When FeGa2(PO4)3 (C2) (at 300 K) is calculated with r²SCAN+U, the isochoric heat capacity per unit volume is 2.03 MJ/(m³ K).
We ran r²SCAN on H3O9P3Sc2 (P63/m) (at T = 300 K) and found that its isochoric heat capacity per unit volume is 1.75 MJ/(m³ K).
We ran r²SCAN+U on CoO6P2 (C2/c) (at T = 300 K) and found that its isochoric heat capacity per unit volume is 2.22 MJ/(m³ K).
When AuKSe (Cmcm) (at T = 300 K) is calculated with r²SCAN+rVV10, the isochoric heat capacity per unit volume is 1.41 MJ/(m³ K) and the cubic anharmonic force as a percentage of the harmonic force at classical thermal displacements is 25.
We ran r²SCAN on B12Cs2H12 (Fm-3) (at T = 300 K) and found that its isochoric heat capacity per unit volume is 1.16 MJ/(m³ K).
When B6Ba2CaO12 (R-3c) (at T = 300 K) is calculated with r²SCAN, the isochoric heat capacity per unit volume is 1.99 MJ/(m³ K).
When C2H13B11KNO (C2/m) (at T = 300 K) is calculated with r²SCAN+rVV10, the isochoric heat capacity per unit volume is 1.62 MJ/(m³ K).
We ran r²SCAN on B6BrCs3H12S4 (P63mc) (at T = 300 K) and found that its isochoric heat capacity per unit volume is 1.33 MJ/(m³ K).
When CuNd2O14S2Te2 (P-1) (at T = 600 K) is calculated with r²SCAN, the isochoric heat capacity per unit volume is 2.61 MJ/(m³ K).